First-principles data

Q: What does DFT-r2SCAN give for BaNi12B6 [R-3m]?
A: The root-mean-square displacement of barium along the c axis at 298 K is 0.072 Å, the Ba RMS displacement ⊥ c at 298 K is 0.072 Å, the root-mean-square displacement of nickel along the c axis at 298 K is 0.063 Å, the Ni RMS displacement ⊥ c at 298 K is 0.066 Å, the root-mean-square displacement of boron along the c axis at 298 K is 0.079 Å and the B RMS displacement ⊥ c at 298 K is 0.076 Å.

Q: What does HSE06 + SOC give for holes in SnW2O8 [P2/c] (remark: The holes are so heavy that they may hop rather than move in bands, which the calculation assumes)?
A: The S (300 K, doping 1e+18 cm⁻³) is 786 μV K⁻¹, the S (300 K, doping 1e+19 cm⁻³) is 588 μV K⁻¹, the S (300 K, doping 1e+20 cm⁻³) is 390 μV K⁻¹ and the S (300 K, doping 1e+21 cm⁻³) is 195 μV K⁻¹.

Q: What does r2SCAN+rVV10 give for cubic lithium bromide (110) on indium monoselenide (0001) (P-6m2)?
A: The W_sep is 0.166 J/m^2, the closest atomic contact across the interface is 3.53 Å and the interface dipole is 0.154 eV.

Q: What does HSE06 + SOC give for holes in Zr2TiNi3PdAs4 [Pm]?
A: The S (300 K, doping 1e+18 cm⁻³) is 1 μV K⁻¹, the S (300 K, doping 1e+19 cm⁻³) is 1 μV K⁻¹, the S (300 K, doping 1e+20 cm⁻³) is 5 μV K⁻¹ and the S (300 K, doping 1e+21 cm⁻³) is 25 μV K⁻¹.

Task: estimate the r2SCAN with HSE06 band edges result for aluminum on the gallium site (Al_Ga) in ordered Ga0.25Al0.75P [P-43m] (in the growth that favours it most).
Answer: formation energy in the 0 charge state with the Fermi level at the valence band maximum -0.03 eV

Task: estimate the r2SCAN+rVV10 result for HfTaONSe2 [P21].
Answer: calculated minimum direct band gap 2.14 eV

Q: What does DFT-r2SCAN give for Rb3LiTc2O8 [P-3m1]?
A: The mean atomic volume is 17.2 Å³ per atom.

Q: What does r2SCAN+rVV10 with dielectric-dependent hybrid r2SCAN band edges give for cubic gallium phosphide (100) on tetragonal zinc germanium arsenide (100), lattice match 3 (remark: not checked against measurements)?
A: The valence band offset ΔEv (positive if lower in ZnGeAs2) is -0.63 eV and the conduction band offset ΔEc (positive if lower in ZnGeAs2) is 0.70 eV.